DFT results

Na4P2Se6 [C2/m] | r2SCAN+rVV10 | magnetic moment per formula unit: 0.00 μB
CsAu4Bi12 [Im-3] | r2SCAN+rVV10 | net magnetic moment: 0.00 μB/formula unit
Nb2Cr4C3 [P4/mmm] | DFT-r2SCAN | total magnetic moment per formula unit: 1.37 μB
Ni7Ga [I4/mmm] | DFT-PBEsol (remark: another spin order may be lower) | magnetic moment: 2.60 μB/formula unit